Calculated properties

formula  symmetry  method  electric field gradient Vzz at Sc [×10²¹ V/m²]  asymmetry parameter of the electric field gradient at Sc  magnitude of the Sc quadrupole coupling constant [MHz]  highest Sc NQR frequency [MHz]  electric field gradient Vzz at Hf [×10²¹ V/m²]  asymmetry parameter of the electric field gradient at Hf
ScHfBi  I4/mmm  r²SCAN  -3.02  0.00  16.1  3.44  -14.1  0.28